DFT results

r2SCAN+rVV10 gives GeBrF (P2<sub>1</sub>/c) a volume of the conventional unit cell (12 atoms) of 275.3 Å³.
r2SCAN predicts that Al<sub>2</sub>PBr<sub>3</sub> (I-42d) has a cell volume V (96 atoms) of 2679 Å³.
GFN1-xTB (tight binding) gives hexagonal close-packed ruthenium metal a conventional cell volume (2 atoms) of 28.14 Å³.
r2SCAN gives Cu2HfTe3 (P21/m) a unit cell volume of 305.5 Å³ and a number of formula units Z of 2.
PBEsol predicts that Pd2SiO4 (Fd-3m) has a unit-cell volume of 608.0 Å³ and a number of atoms in the cell of 56.
r2SCAN+rVV10 predicts that ScAlZrSe<sub>5</sub> (C2/m) has a cell volume V (Z = 4) of 822.7 Å³.
PBEsol gives ordered Cd<sub>0.5</sub>Zn<sub>0.5</sub>Se (P-4m2) a cell volume V of 100.7 Å³ and a number of atoms in the cell of 4.
r2SCAN+rVV10 predicts that BaPtBi<sub>2</sub> (Cmcm) has a unit-cell volume (Z = 4) of 488.6 Å³.
PBE+D3 predicts that Ge<sub>3</sub>Si<sub>2</sub>C (Imm2) has a unit cell volume of 217.8 Å³, a number of formula units Z of 2 and a volume per atom of 18.15 Å³.
r2SCAN+rVV10 predicts that Sc3CNCl2 (R3m) has a volume of the unit cell (hexagonal axes, 21 atoms) of 334.9 Å³.
r2SCAN+rVV10 predicts that MgCoS2 (R3m) has a cell volume V (hexagonal axes, Z = 3) of 243.2 Å³.
MACE-MPA-0 (machine-learned potential) gives HfSi<sub>3</sub>O<sub>8</sub> (Immm) a unit cell volume (24 atoms) of 219.9 Å³ and a volume per atom of 9.162 Å³.